r2SCANh predicts that SrHI3O9 [P21/c, monoclinic] has a formation enthalpy of -0.9 eV per atom.
DFT (PBEsol) predicts that ScTlGeCl6 [P312, trigonal] (remark: doubtful) has a conduction-band effective mass of 3.21 m_e.
r2SCAN meta-GGA gives RbV3O8 (rubidium vanadium oxide) [P21/m, monoclinic] a rigidity modulus of 17 GPa and a tensile modulus of 43 GPa.
r2SCAN+D3(BJ) gives PN2F5 [P1, triclinic] (remark: doubtful) a lowest Γ-point phonon frequency excluding acoustic modes (imaginary reported as negative) of 34.72 1/cm, a ⟨ε∞⟩ of 1.677 and a static refractive index n(0) averaged over directions of 1.295.
r2SCAN+rVV10 gives KThCl5 (potassium thorium chloride) [C2/c, monoclinic] an electric field gradient (EFG) Vzz at potassium nuclei of -1.15 ×10²¹ V/m², an EFG asymmetry parameter η at the K site of 0.60, an absolute value of eQV_zz/h at the potassium nucleus of 1.67 MHz, a highest nuclear quadrupole resonance frequency of potassium of 0.885 MHz, an electric field gradient (EFG) Vzz at thorium nuclei of 39.2 ×10²¹ V/m² and an EFG asymmetry parameter η at the Th site of 0.30.
r2SCAN meta-GGA predicts that the Fe-Co-Al compound Fe2CoAl [Immm, orthorhombic] has a C44 of 58.0 GPa, a C55 of 144 GPa and a C66 of 146 GPa.
HSE06 + spin-orbit coupling predicts that holes in ZrSe2S [P21/m, monoclinic] has a thermopower at 600 K for a doping level of 1e+18 cm⁻³ of 731 uV/K, a thermopower at 600 K for a doping level of 1e+19 cm⁻³ of 532 uV/K, a thermopower at 600 K for a doping level of 1e+20 cm⁻³ of 335 uV/K and a thermopower at 600 K for a doping level of 1e+21 cm⁻³ of 147 uV/K.
r2SCAN meta-GGA predicts that Na4MgSi2Se6 [C2] (-1% uniaxial strain along [100]) has a volume per atom of 23 Å3/atom.
r2SCAN with HSE06 band edges gives the point defect Zn_Te in ZnBe3Te4 (zinc beryllium telluride) [P-43m, cubic] a 300 K emission peak width (FWHM) for capture of a VBM hole by the -1 charge state of 0.32 eV.
HSE06 hybrid DFT gives the point defect Br_Se (next to 6 Pb) in PbSnSe2 (lead tin selenide) [R-3m, rhombohedral] (substitution level 1/16) a ΔE_sub of 0.3 eV.
r2SCAN meta-GGA gives CdZn5S4Te2 [P3m1, trigonal] a volume per atom of 23 Å3/atom.
r2SCAN+rVV10 shifted to the HSE06 gap gives BaYAgS3 (barium yttrium silver sulfide) [P21/m, monoclinic] a theoretical energy difference ΔE (absorption onset minus band gap) of 0.60 eV, a threshold energy for direct absorption of 10 per micrometer of 3.76 eV, a direct contribution to the absorption coefficient at 589 nm of 0.022 per μm and an ideal solar cell efficiency for a 0.5 μm thick absorber with direct absorption only of 7.7 %.
r2SCAN meta-GGA predicts that the Rh-Ir-Al compound RhIr4Al5 [P4/mmm, tetragonal] has a density of electronic states at εF of 0.19 per eV per atom.
r2SCAN and r2SCAN+rVV10 predicts that BaSe2S [P-421m, tetragonal] (remark: signs depend on the cell's orientation) has a r41^ion of 0.56 pm/V and a r63^ion of 0.07 pm/V.
r2SCAN+rVV10 with HSE06 band edges gives the NiBr2(0001)/CdZnTe2(112) [zincblende (110)] interface a ΔEv (NiBr2 relative to CdZnTe2) of -1.78 eV and a ΔEc (NiBr2 relative to CdZnTe2) of -0.03 eV.
r2SCAN meta-GGA predicts that Ca2ScAlSe5 (calcium scandium aluminum selenide) [Cmc21, orthorhombic] has an electron Fröhlich coupling constant of 1.92, a stabilisation energy of the electron polaron of 53 meV, an electron polaron effective mass of 0.89 m_e, a dimensionless Fröhlich hole–phonon coupling constant of 1.98, a binding energy of the hole polaron of 56 meV and a h⁺ polaron eff. mass of 1.1 m_e.
r2SCAN meta-GGA predicts that Mn5Ni [Amm2] has a bulk elastic modulus of 95 GPa.
HSE06 + spin-orbit coupling predicts that the InxGa1−xSb (x = 0.0625)/InAs1−xSbx (x = 0.125) interface, coherently strained to (001)-oriented In0.0625Ga0.9375Sb has a ΔEc (InAs0.875Sb0.125 relative to In0.0625Ga0.9375Sb) of -0.785 eV, a ΔEv (In0.0625Ga0.9375Sb relative to InAs0.875Sb0.125) of 0.437 eV, a theoretical band gap of In0.0625Ga0.9375Sb of 0.478 eV and a theoretical band gap of InAs0.875Sb0.125 of 0.131 eV.
r2SCAN+rVV10 predicts that PtGaF6 [C2/m] (remark: doubtful: two programs disagree under rVV10) has a b-axis lattice constant of 8.180 Å.
r2SCAN meta-GGA gives the 155Gd Mössbauer spectrum of GdY2Rh2PdTl3 [Amm2] a Gd Mössbauer isomer shift with respect to a source in SmPd3 of 0.31 mm/s, a signed quadrupole coupling constant (QCC) of Gd of 2.06 mm/s, an electric field gradient (EFG) Vzz at gadolinium nuclei of 4.68 ×10²¹ V/m² and an EFG asymmetry parameter η at the Gd site of 0.64.
r2SCAN+U gives MgNi4O8 (magnesium nickel oxide) [R-3m, rhombohedral] a mean vibrational wavenumber of the Mg sublattice of 315 1/cm, a mean vibrational wavenumber of the Ni sublattice of 342 1/cm and a mean vibrational wavenumber of the O sublattice of 508 1/cm.
r2SCAN meta-GGA gives the Ti-Mo-Ga compound TiMoGa [I4/mmm, tetragonal] a color coordinate L* of 80, a CIELAB red-green coordinate a* of 1, a color parameter b* of 5 and a metric chroma C*ab of 5.
PBEsol + spin-orbit coupling gives YIr3B2 (yttrium iridium boride) [P6/mmm, hexagonal] a resistivity at room temperature with current parallel to a of 97 uOhm cm and a c-axis resistivity at room temperature of 26 uOhm cm.
r2SCAN meta-GGA predicts that LaCuMgSe3 (lanthanum copper magnesium selenide) [P21/m, monoclinic] (at T = 300 K) has a phonon frequency below which 50% of the heat is carried of 35 1/cm and a phonon frequency below which 90% of the heat is carried of 119 1/cm.